Simulation summary

* Hf$_{2}$N [P4$_{2}$/mnm]: PBEsol conventional cell volume (Z = 2) 90.50 Å³
* Rb$_{2}$InGaS$_{4}$ [P2/m]: SevenNet-l3i5 (machine-learned potential) conventional cell volume (8 atoms) 196.7 Å³, volume per atom 24.59 Å³